Simulation summary

compound  space group  method  result
potassium trivanadate  P21/m  r²SCAN  volume of the unit cell 319.4 Å³; number of atoms in the cell 24
YPtGa3  I4mm  r²SCAN  cell volume V (10 atoms) 187.6 Å³; volume per atom 18.76 Å³
Li2HgSnSeTe3  Cm  GGA-PBEsol  unit cell volume (Z = 2) 482.8 Å³
Pd2Rh2Ti  Cmmm  r²SCAN  volume of the unit cell (20 atoms) 286.8 Å³
Zr2ZnC  Cmcm  PET-OMAD-S (machine-learned potential)  cell volume (Z = 4) 253.8 Å³; volume per atom 15.86 Å³
Sn2S3Te  C2/m  HSE06+D3(BJ)  unit cell volume 588.4 Å³; number of atoms in the cell 24
Bi2O2Se  Fmmm  GGA-PBE  conventional cell volume (20 atoms) 390.4 Å³
In2AlYN4  R-3m  PET-OMAD-S+D3(BJ) (machine-learned potential)  unit cell volume (hexagonal axes) 279.7 Å³; number of atoms in the cell 24
CsTlTe  P3m1  r²SCAN  unit-cell volume (3 atoms) 138.6 Å³; volume per atom 46.20 Å³
CdSiSb2  P4/mmm  GGA-PBEsol  unit cell volume (4 atoms) 90.77 Å³; volume per atom 22.69 Å³
YRbSTe  R3m  HISS  unit cell volume (hexagonal axes) 382.3 Å³; number of formula units Z 3; volume per atom 31.85 Å³
MgHgZn2Te4  I-4  HSE06  unit-cell volume 505.7 Å³; number of formula units Z 2; volume per atom 31.61 Å³
cubic gallium monophosphide  -  GFN1-xTB (tight binding)  conventional cell volume 180.2 Å³; number of atoms in the cell 8
ZrCuCsS3  Cmcm  revPBE  volume of the unit cell (Z = 4) 610.3 Å³; volume per atom 25.43 Å³
AgSe6Br2  P-1  r2SCAN+rVV10  unit-cell volume (9 atoms) 239.9 Å³
hexagonal-diamond Ge  P63/mmc  PET-OMAD-S (machine-learned potential)  cell volume V (4 atoms) 91.07 Å³
B20 rhodium monosilicide  -  r²SCAN  unit cell volume (8 atoms) 102.6 Å³
dinickel silicide  P-62m  r²SCAN  unit cell volume (9 atoms) 96.48 Å³
Al4CuGdGe2  R-3m  r²SCAN  unit cell volume (hexagonal axes, Z = 3) 453.8 Å³; volume per atom 18.91 Å³
perovskite manganese metastannate  Pnma  r2SCAN+U  cell volume (Z = 4) 229.8 Å³; volume per atom 11.49 Å³
SnAu2Zn  Pm  GGA-PBEsol  conventional cell volume (Z = 1) 76.19 Å³; volume per atom 19.05 Å³
Mg2BeSSe2  Imm2  PET-OMAD-S (machine-learned potential)  cell volume V (12 atoms) 259.1 Å³; volume per atom 21.60 Å³
Pt6MgSi  P4/mmm  MS2  unit cell volume (Z = 1) 116.0 Å³
ScLi2SbS4  C2/m  GGA-PBE  volume of the conventional unit cell (Z = 2) 310.2 Å³; volume per atom 19.39 Å³